Computed values

At the WC level, orthorhombic Fe-Pt-Co compound Fe5Pt6Co (Cmmm) (remark: another spin order may be lower) shows a total spin moment of 19.02 μB per formula unit.
According to MS-PBEl, monoclinic CoCu2GeO5 (C2/m) (remark: another spin order may be lower) has a total spin moment of 5.00 μB per formula unit.
At the r2SCAN level, rhombohedral sodium lead ruthenium oxide (Na2PbRu3O8) (R3m) shows a total spin moment of 0.00 μB per formula unit.
According to r2SCAN, trigonal barium zincate (P3121) has a total spin moment of 0.00 μB per formula unit.
At the HSE06 level, Ba4ZrTaRu2O12 (R-3m) (remark: another spin order may be lower) shows a total spin moment of 3.0 μB per formula unit.
At the PBE+U level, Ba3Ta2VO9 (P-3m1) (remark: other calculations of this phase find no net moment) shows a total spin moment of 3.0 μB per formula unit.
According to r2SCAN, tetragonal Sc-Mn-Pd compound ScMnPd6 (P4/mmm) (remark: other calculations of this phase find no net moment) has a total spin moment of 4.68 μB per formula unit.
At the PBEsol level, orthorhombic zirconium molybdenum indium telluride (Zr2Mo2InTe8) (Imm2) shows a total spin moment of 0.00 μB per formula unit.